Computed values

Task: estimate the GGA-PBE result for RbBr2F [P4/mmm].
Answer: volume of the unit cell 127.3 Å³ and number of atoms in the cell 4